First-principles data

| formula | system | theory | remark | valence band maximum below the vacuum level [eV] |
|---|---|---|---|---|
| WSSe | 2D sheet, parallel-stacked bilayer, Se on top of S | HSE06@PBE | doubtful | 6.01 |